DFT results

We ran PBEsol barriers and modes in the five-frequency model on an isolated Ta atom in bulk Cu subjected to −0.8 GPa at 575 °C (remark: positive pressure is hydrostatic tension) and found that its common logarithm of the diffusion constant of the solute in cm²/sec is -13.90.
When an isolated Sb atom in bulk Cu subjected to −1.5 GPa at 392 °C is calculated with PBEsol barriers and modes in the five-frequency model (remark: positive pressure is hydrostatic tension), the common logarithm of the diffusion constant of the solute in cm²/sec is -15.61.